DFT results

Sr₂Mg₂Zn₃AuGa₄ (Cm, no. 8); r2SCAN; average distance between Zn and its 3 nearest neighbours 2.530 angstrom; average distance between Au and its 3 nearest neighbours 2.574 angstrom
Zr₄SnGeC₂ (P-6m2, no. 187); r2SCAN; modulus of elasticity in shear 92.2 GPa; modulus of elasticity in tension 228 GPa; Poisson ratio 0.24; density 6.96 g/cm^3; bulk modulus under hydrostatic loading 145 GPa; elastic anisotropy (universal index) 0.05
Li₃AgSe₂ (Ibam, no. 72); r2SCAN; average partial charge on lithium by Bader partitioning 0.89 e; average partial charge on silver by Bader partitioning 0.15 e; average partial charge on selenium by Bader partitioning -1.40 e
Zn2ScPd3 (P4/mmm); PBEsol; density 9.169 g/cm^3; mean distance to the closest neighbouring atom 2.680 angstrom; unit cell dimension a 3.225 angstrom; cell length c 8.621 angstrom; ⟨dNN⟩ (Zn site, 14-fold coordination) 2.852 angstrom